{"compound": "PdCo2NiGe2", "space_group": "P3m1", "method": "HISS", "remark": "another spin order may be lower", "net magnetic moment per formula unit [μB]": 3.36}
{"compound": "hexagonal Fe6NbV", "space_group": "P-6m2", "method": "DFT-LDA", "remark": "another spin order may be lower", "magnetic moment per formula unit [μB]": 3.82}
{"compound": "monoclinic AsFeO3", "space_group": "P2_1/c", "method": "r2SCAN+U", "total magnetic moment [μB per formula unit]": 0.00}
{"compound": "trigonal Cl6Cu2Hf", "space_group": "P-3", "method": "rev-vdW-DF2", "magnetic moment [μB per formula unit]": 0.00}
{"compound": "hexagonal Br3K7Mn2O6", "space_group": "P-6", "method": "r²SCAN", "total magnetic moment per formula unit [μB]": 0.00}
{"compound": "monoclinic BeMgP4Si2", "space_group": "P2_1", "method": "HSE", "total spin moment per formula unit [μB]": 0.00}
{"compound": "orthorhombic B2CoFe2Pt", "space_group": "Fmm2", "method": "HSE", "remark": "another spin order may be lower", "magnetic moment [μB per formula unit]": 6.88}
{"compound": "trigonal F6LiOs", "space_group": "P312", "method": "GAM", "remark": "another spin order may be lower", "total magnetic moment per formula unit [μB]": 3.00}